DFT-PBE run on Ca2Mn3Ni9As7 (No. 174) finished: conventional cell volume = 299.2 Å³, number of formula units Z = 1, volume per atom = 14.25 Å³
DFT-PBEsol run on HfTi2CN2 (No. 164) finished: conventional cell volume (Z = 1) = 61.70 Å³, volume per atom = 10.28 Å³